Calculated properties

When a substitutional antimony impurity at the tellurium site in orthorhombic CaZr2TeO8 (space group Cmmm, #65) (in the growth that favours it most) is calculated with r²SCAN with HSE06 band edges (remark: further charges may be stable), the formation energy with Fermi level at valence band top (charge 0) is 1.72 eV and the formation energy with Fermi level at valence band top (charge -1) is 2.66 eV.

When monoclinic In2Se2S (space group C2/m, #12) is calculated with r²SCAN+rVV10, the hole mass (at 13° from the normal to the bc plane) is 0.45 m_e, the hole mass (along b) is 1.1 m_e and the hole mass (at 13° from c) is 2.0 m_e.

When LaFe6Ga6 (space group Immm) is calculated with r²SCAN, the mean Bader charge (La) is 1.33 e, the mean Bader charge (Fe) is -0.05 e and the mean Bader charge (Ga) is -0.17 e.

We ran r²SCAN+U+rVV10 on orthorhombic Cs2CoCl4 (space group Pnma, #62) and found that its isochoric specific heat at 298 K is 0.358 J/(g K).

When orthorhombic Sr12Ag5In (space group Immm, #71) is calculated with r²SCAN, the states at the Fermi level is 0.64 per eV per atom.

When the (0001) surface of hexagonal PuH3 (space group P63/mmc) (ending in H over PuH) is calculated with r²SCAN, the surface energy is 0.8 J/m2.

We ran r²SCAN+rVV10 on the (110) surface of zinc-blende GaAs (space group F-43m) and found that its surface ionization energy is 5.2 eV. Measurements on the (110) surface of GaAs (F-43m) find a surface ionisation energy of 5.47 eV ((110) face, 300 K, photoelectric threshold).

When Chevrel-phase MgMo3Se4 (space group P-1, #2) is calculated with r²SCAN, the energy of formation is -0.8 eV/atom.